First-principles data

formula, space group, case, method, result
Cs2SeF2Cl4, I4/mmm, +1.5% uniaxial strain along [110], HSE06, lowest q = 0 optical phonon frequency ν_opt (minus sign if imaginary) -29.10 1/cm
Ag4HfSc, P4/mmm, -, PBEsol, ΔHf -0.2 eV/atom